Calculations on monoclinic Sc6AuAl3 (space group P21/m, No. 11) with r²SCAN yield a total spin moment M_spin with spin–orbit coupling (SOC) of 1.00 μB per formula unit.
With r²SCAN, we obtain for LaTa4O12 (space group Im-3m) a total spin moment M_spin with spin–orbit coupling (SOC) of 0.99 μB per formula unit.
With r2SCAN+rVV10, we obtain for LaYBi (space group I4/mmm) a total spin moment M_spin with spin–orbit coupling (SOC) of 0.49 μB per formula unit.
With r²SCAN, we obtain for La8Ni2Ir (space group C2/m) a total spin moment M_spin with spin–orbit coupling (SOC) of 0.88 μB per formula unit.
With r2SCAN+U, we obtain for triclinic Tl2LaCu3F12 (space group P-1, No. 2) a total spin moment M_spin with spin–orbit coupling (SOC) of 2.00 μB per formula unit.
With r2SCAN+rVV10, we obtain for orthorhombic Ba4AuTe3 (space group Pmmm, No. 47) a total spin moment M_spin with spin–orbit coupling (SOC) of 0.20 μB per formula unit.
Calculations on monoclinic Mn2Te3 (space group C2/m, No. 12) with r2SCAN+rVV10 yield a total spin moment M_spin with spin–orbit coupling (SOC) of 8.06 μB per formula unit.
With r2SCAN+rVV10, we obtain for rhombohedral Cs8PaO6 (space group R-3, No. 148) a total spin moment M_spin with spin–orbit coupling (SOC) of 0.92 μB per formula unit.
With r2SCAN+rVV10, we obtain for orthorhombic RbYbInSe3 (space group Cmcm, No. 63) a total spin moment M_spin with spin–orbit coupling (SOC) of 0.10 μB per formula unit.
Calculations on orthorhombic Hf8Co3Pd (space group C222, No. 21) with r²SCAN yield a total spin moment M_spin with spin–orbit coupling (SOC) of 0.77 μB per formula unit.
Calculations on tetragonal Fr4RbBr4 (space group I4/m, No. 87) with r2SCAN+rVV10 yield a total spin moment M_spin with spin–orbit coupling (SOC) of 0.95 μB per formula unit.
With r2SCAN+rVV10, we obtain for monoclinic Ta5Te8 (space group C2/m, No. 12) a total spin moment M_spin with spin–orbit coupling (SOC) of 1.28 μB per formula unit.